First-principles data

## GdBiCo2O6 in Pmc2_1, No. 26
r2SCAN meta-GGA results
conventional cell volume: 215.4 Å³
number of atoms in the cell: 20
volume per atom: 10.77 Å³